crystal  space group  case  method  remark  result
TlPt(SO4)2  No. 12  -  r2SCAN  -  electrons per atom (filled shells, S 3p) 1.2; band centre from the valence band top (filled shells, S 3p) -7.14 eV; electrons per atom (filled shells, O 2p) 4.8; band centre from the valence band top (filled shells, O 2p) -4.07 eV
AgRu(SO4)2  No. 12  (001) facet, a half layer of Ag termination above O, from the bulk band edges  HSE06  -  surface ionization energy 6.00 eV
Tb6PuO12  R-3  -  r2SCAN  4f levels left out  energy above hull 0.0 meV/atom; density 8.57 g/cm³; net moment without 4f moments 2 μB per formula unit
strontium orthovanadate  No. 166  under biaxial strain of -1.2% in the (0001) plane  HSE06+BSE  -  binding energy of the lowest direct exciton 1.880 eV; energy of the lowest bright exciton 3.654 eV; refractive index at 589 nm with excitons 2.031
BaLaZn4  No. 44  -  r2SCAN  -  unscreened plasma energy of free electrons 3.16 eV; least unscreened plasma energy over polarisations 2.75 eV; lowest plasmon 11.08 eV; plasmonic quality −ε1/ε2 at 633 nm 0.31; sunlight absorbed by an opaque piece 36 %; daylight through a 10 nm film 27 %
SrHg3Ga  No. 107  uniaxial ε_[100] = +1.5%, ε_⊥ = 0  r2SCAN  -  mean distance to the nearest neighbour 2.846 Å; shortest distance from Sr to its first shell of neighbours 3.559 Å; longest distance from Sr to its first shell of neighbours 3.806 Å
non-crystalline Si0.78Ge0.12Al0.1O1.95  -  -  r²SCAN+rVV10  a learned potential made the glass  density 2.42 g/cm³
Sc4Ni2Pt  No. 166  -  r2SCAN  -  interband ε2 (3 eV) 10; interband ε2 (5 eV) 9.7